ordered Sc₃Ga₀.₅Al₀.₅ (space group No. 123) by r²SCAN (remark: metallic, and in good metals electrons carry most of the heat) -> bulk over shear modulus 1.46, longitudinal sound speed 5.96 km/s, transverse sound speed 3.57 km/s, mean sound speed 3.95 km/s, Debye temperature 423 K, minimum lattice thermal conductivity 0.94 W/(m K)
CsLi2(OH)3 (space group P21/m) by r²SCAN -> bulk over shear modulus 1.76, longitudinal sound speed 3.87 km/s, transverse sound speed 2.20 km/s, mean sound speed 2.45 km/s, Debye temperature 324 K, minimum lattice thermal conductivity 0.91 W/(m K)
Zr₃InB (space group No. 221) by r²SCAN (remark: metallic, and in good metals electrons carry most of the heat) -> bulk over shear modulus 1.41, longitudinal sound speed 5.95 km/s, transverse sound speed 3.59 km/s, mean sound speed 3.97 km/s, Debye temperature 434 K, minimum lattice thermal conductivity 0.99 W/(m K)
ZnSeO₄ (zinc selenate) (space group No. 82) by r²SCAN -> bulk over shear modulus 2.29, longitudinal sound speed 2.84 km/s, transverse sound speed 1.49 km/s, mean sound speed 1.67 km/s, Debye temperature 194 K, minimum lattice thermal conductivity 0.49 W/(m K)
Sc₅Mg₄Pt₄ (space group No. 87) by r²SCAN (remark: metallic, and in good metals electrons carry most of the heat) -> bulk over shear modulus 4.13, longitudinal sound speed 4.09 km/s, transverse sound speed 1.75 km/s, mean sound speed 1.98 km/s, Debye temperature 219 K, minimum lattice thermal conductivity 0.59 W/(m K)
Cu₄SnP₁₀ (space group No. 160) by r²SCAN -> bulk over shear modulus 1.12, longitudinal sound speed 5.89 km/s, transverse sound speed 3.75 km/s, mean sound speed 4.13 km/s, Debye temperature 468 K, minimum lattice thermal conductivity 1.1 W/(m K)
KBS₂O₈ (space group No. 130) by r²SCAN -> bulk over shear modulus 1.36, longitudinal sound speed 4.47 km/s, transverse sound speed 2.72 km/s, mean sound speed 3.01 km/s, Debye temperature 385 K, minimum lattice thermal conductivity 1.0 W/(m K)
CaNb₂O₆ (calcium metaniobate) (space group No. 12) by r²SCAN -> bulk over shear modulus 1.98, longitudinal sound speed 6.31 km/s, transverse sound speed 3.47 km/s, mean sound speed 3.86 km/s, Debye temperature 480 K, minimum lattice thermal conductivity 1.3 W/(m K)